Task: estimate the r²SCAN result for PrRu3B2 in P6/mmm (remark: 4f moments left out).
Answer: net moment 0.00 μB/formula unit

Task: estimate the BEEF-vdW result for Ce3Ga3Ge2O10S3 in P-62c.
Answer: net moment 3.00 μB/formula unit

Task: estimate the r²SCAN result for U2Co3Ge in P63/mmc.
Answer: net moment 0.00 μB/formula unit

Q: What does r²SCAN give for Li4GeO4 (lithium orthogermanate) in C2/c?
A: The net moment is 0.00 μB/formula unit.

Task: estimate the LDA (VWN) result for Mo3Co in Pm-3n (remark: doubtful).
Answer: net moment 1.04 μB/formula unit

Q: What does r2SCAN+rVV10 give for CaCu4Al8 in I4/mmm?
A: The net moment is 0.00 μB/formula unit.

Task: estimate the RPBE result for stannite Cu2MnSnS4 in I-42m (remark: other calculations of this phase find no net moment).
Answer: net moment 4.85 μB/formula unit

Q: What does r²SCAN give for Re3TcC2 in P-3m1?
A: The net moment is 0.00 μB/formula unit.

Task: estimate the PBEsol result for kravtsovite (PdAg2S).
Answer: net moment 0.00 μB/formula unit

Task: estimate the rVV10 result for Na2RuI6 in R-3 (remark: another spin order may be lower).
Answer: net moment 2.00 μB/formula unit

Q: What does r²SCAN give for Tl2Te3 (dithallium tritelluride) in C2/c?
A: The net moment is 0.00 μB/formula unit.

Task: estimate the r²SCAN result for Ti3Mo3Hg in P4/nmm.
Answer: net moment 0.00 μB/formula unit

Task: estimate the r2SCAN+U result for Fe2VO5 in P4122.
Answer: net moment 0.00 μB/formula unit

Task: estimate the r²SCAN result for Mn2CoNi in P4/mmm.
Answer: net moment 9.0 μB/formula unit

Task: estimate the HSEsol result for Y2C electride in R-3m.
Answer: net moment 0.37 μB/formula unit

Q: What does r²SCAN give for RaEuF5 in C2/c?
A: The net moment is 0.00 μB/formula unit.

Task: estimate the r²SCAN result for LiBa2GaP2Se in I-4m2.
Answer: net moment 0.00 μB/formula unit

Q: What does r2SCAN+rVV10 give for SrHgSiSe4 in Ama2?
A: The net moment is 0.00 μB/formula unit.

Q: What does r²SCAN give for Zr5Sb3As in P63/mcm?
A: The net moment is 0.00 μB/formula unit.

Q: What does r2SCAN+rVV10 give for Na2LuBiTe4 in R-3m?
A: The net moment is 0.00 μB/formula unit.

Q: What does r2SCAN+U+rVV10 give for FeMoCl6 in R3?
A: The net moment is 2.0 μB/formula unit.

Task: estimate the r2SCAN+rVV10 result for Eu3Be3Si2As in P-6m2.
Answer: net moment 22.00 μB/formula unit

Task: estimate the r2SCAN+rVV10 result for Ag2HgSiS4 in I-4.
Answer: net moment 0.00 μB/formula unit

Q: What does r²SCAN give for Dy2Fe12Al5 in R3m (remark: 4f moments left out)?
A: The net moment is 29.09 μB/formula unit.

Q: What does PBEsol give for Cs2KMoBrF5 in I4mm (remark: another spin order may be lower)?
A: The net moment is 3.0 μB/formula unit.

Q: What does r²SCAN give for Zr3SnO8 in Cmmm?
A: The net moment is 0.00 μB/formula unit.

Q: What does r²SCAN give for cotunnite-type MnF2 in Pnma (remark: not the ground state)?
A: The net moment is 5.00 μB/formula unit.

Q: What does r²SCAN give for BaZnGa in P63/mmc?
A: The net moment is 0.00 μB/formula unit.

Q: What does r2SCAN+U+rVV10 give for Mn2F7 in C2/c?
A: The net moment is 0.00 μB/formula unit.

Q: What does LDA give for VFeAu4 in Cmmm (remark: doubtful)?
A: The net moment is 0.00 μB/formula unit.

Task: estimate the r²SCAN result for Ti2Cu2In in I4/mmm.
Answer: net moment 0.00 μB/formula unit

Task: estimate the r²SCAN result for RbNbWO6 in Cc.
Answer: net moment 0.00 μB/formula unit